Computed values

With GGA-PBE, we obtain for RbAu3S2 (No. 12) a unit cell volume (Z = 4) of 714.7 Å³.

Calculations on C10H8N14Zn (P-1) with r²SCAN+rVV10 yield a volume of the unit cell (66 atoms) of 711.5 Å³.

Calculations on TlY2F7 (No. 65) with r²SCAN0 yield a conventional cell volume (Z = 2) of 341.4 Å³.

With rev-vdW-DF2, we obtain for ZrNCl (R-3m) a cell volume (hexagonal axes) of 312.7 Å³ and a number of formula units Z of 6.

Calculations on Pt7Sn (No. 225) with r²SCAN yield a unit cell volume (32 atoms) of 507.1 Å³.

With GGA-PBEsol, we obtain for Sc3GaAlN5 (No. 107) a volume of the conventional unit cell of 207.5 Å³, a number of atoms in the cell of 20 and a volume per atom of 10.37 Å³.

Calculations on Mg2SeS (No. 115) with r²SCAN+rVV10 yield a unit-cell volume (4 atoms) of 96.53 Å³.

Calculations on LiGaAl (No. 187) with GGA-PBEsol yield a conventional cell volume (3 atoms) of 50.64 Å³.

With GGA-PBEsol, we obtain for GdZnGaGe2 (P3m1) a unit cell volume of 101.2 Å³ and a number of atoms in the cell of 5.

Calculations on Ag3Cu (No. 25) with PET-OMAD-S (machine-learned potential) yield a unit cell volume (Z = 1) of 61.65 Å³.

With BLYP, we obtain for WSiAs (No. 129) a volume of the unit cell of 99.99 Å³, a number of formula units Z of 2 and a volume per atom of 16.66 Å³.

Calculations on Hf2PdSb3 (P-4m2) with r²SCAN yield a unit cell volume of 132.8 Å³ and a number of formula units Z of 1.

With GFN1-xTB (tight binding), we obtain for Pb4GeTe5 (I4/mmm) a unit cell volume (20 atoms) of 567.4 Å³.

Calculations on Cu4AlSi (No. 187) with GGA-PBE yield a cell volume V of 77.03 Å³ and a number of atoms in the cell of 6.

With r²SCAN, we obtain for NaAg2TaTe4 (P-42m) a unit cell volume of 314.6 Å³ and a number of atoms in the cell of 8.

Calculations on AgInTeSe (P1) with PET-OMAD-S (machine-learned potential) yield a conventional cell volume of 287.0 Å³ and a number of atoms in the cell of 12.